Computed values

1. CdPuF$_6$ [No. 225]: r2SCAN shifted to the HSE06 gap photon energy at which the direct absorption coefficient reaches 10 μm⁻¹ 7.08 eV, direct optical absorption coefficient α at λ = 589 nm 0.00 per μm, maximum theoretical PV efficiency for a 0.5-micrometer-thick absorber (direct absorption only) 0.0 %
2. K$_2$HoPuO$_6$ [No. 225]: r2SCAN shifted to the HSE06 gap photon energy at which the direct absorption coefficient reaches 10 μm⁻¹ 3.20 eV, direct optical absorption coefficient α at λ = 589 nm 0.00 per μm, maximum theoretical PV efficiency for a 0.5-micrometer-thick absorber (direct absorption only) 2.9 %